Simulation summary

[r2SCAN] Ce3In11Pt in P4/mmm: energy above hull (E_hull) = 0.0 meV atom⁻¹, E_coh = 3.51 eV/atom, N(EF) = 0.56 per eV per atom, band value of the electronic specific heat coefficient = 19.7 mJ/(mol K²), D_calc = 8.29 g/cc [observed: Sommerfeld coefficient = 1210 mJ/(mol K²) (single crystal, normal state, heavy fermion, specific heat)]
[r2SCAN] CuLaMnSe3 in P2_1/m: CV at 50 K = 63.0 J/(mol K), CV at 100 K = 114.0 J/(mol K), CV at 200 K = 139.2 J/(mol K), CV at 298 K = 144.6 J/(mol K), CV at 600 K = 148.2 J/(mol K), CV at 1000 K = 149.4 J/(mol K)